Calculations on ZnCdMg2Se4 (I-42m, tetragonal) with r2SCAN+rVV10 yield an elongation of the equilibrium shape of 1, a flatness of the equilibrium shape of 1.01, a share of the equilibrium shape on its main form of face of 66 %, a mean surface energy of the equilibrium shape of 0.57 J/m², a formation energy of a 5 nm particle of -0.984 eV per atom and a sphericity of the equilibrium shape of 0.90. Calculations on Na2[B(OH)4]Cl (P4/nmm) (at 300 K) with r2SCAN meta-GGA yield a frequency below which heat is carried in 100 nm grains (50%) of 82 cm-1. With DFT (PBEsol), we obtain for Ti3NbC2 (Pm, monoclinic) a lowest optical phonon at the zone centre (negative if imaginary) of 182.2 cm⁻¹, an electron-phonon coupling constant λ of 0.428 and an electrons' mean free path at 300 K of 4.308 nm. With r2SCAN+U+V (U and V by linear response), we obtain for FeF3 (P6322, hexagonal) (element: Fe) a band gap by r2SCAN+U+V of 5.17 eV. Calculations on Sr7TeI12 (R-3, rhombohedral) with r2SCAN+rVV10 yield an energy above hull of 37 meV/atom, a cohesive energy of 3.59 eV/atom, a density of 4.06 g/cm³ and a formation energy with spin-orbit coupling of -1.900 eV/atom. Calculations on TiRu3Al2 (P4/mmm) with r2SCAN meta-GGA yield a quadrupole coupling size (Al) of 1.17 MHz and a highest NQR line (Al) of 0.350 MHz. With r2SCAN with HSE06 band edges, we obtain for the silver vacancy in Ag3AsS4 (I-42m, tetragonal) (Wyckoff position 2a (0, 0, 0)) a transition level above valence band (0/-1) of 0.09 eV and a transition level below conduction band (0/-1) of 1.43 eV. Calculations on the (100) Ga2Au2Ba surface (I4/mmm, tetragonal) (thickness t = 9.1 Å) with r2SCAN+D3(BJ)-ATM+SOC yield a work function of 3.57 eV. Calculations on a random alloy of HgS0.619Te0.381 (P3221) with r2SCAN+rVV10 yield an energy of formation of -0.18 eV/atom. Calculations on Sr2TiMoO6 (Fm-3m) with r2SCAN meta-GGA yield an energy of formation of -3.04 eV/atom. With r2SCAN+SOC, we obtain for MnCs2F5 (P4/mmm, tetragonal) a magnetic anisotropy constant of 0.61 MJ/m³ and a magnetic anisotropy energy of 0.67 meV per magnetic atom. Calculations on NaFr3Br4 (Cmmm, orthorhombic) with r2SCAN+rVV10 yield a distance to the next valence band of 0.00 eV. Calculations on Rh (P63/mmc, hexagonal) ((0001) in-plane biaxial strain of +2%) with HSE03 yield a density of states within about 0.2 eV of the Fermi level of 1.258 states/eV per atom and a mean Fermi velocity of 4.136 10⁵ m/s. With r2SCAN meta-GGA, we obtain for Ca3P4 (Fdd2, orthorhombic) an elastic constant (C11) of 101 GPa, an elastic constant (C12) of 30.4 GPa, an elastic constant (C13) of 25.0 GPa, an elastic constant (C22) of 99.9 GPa, an elastic constant (C23) of 34.2 GPa and an elastic constant (C33) of 99.7 GPa. Calculations on a V2Ga5 contact to GaN(10-10) with r2SCAN meta-GGA yield an interface energy of 1.77 J/m². Calculations on WBaF7 (P21/m, monoclinic) with r2SCAN+U yield a mean Bader charge (Ba) of 1.80 e, a mean Bader charge (W) of 3.19 e and a mean Bader charge (F) of -0.71 e.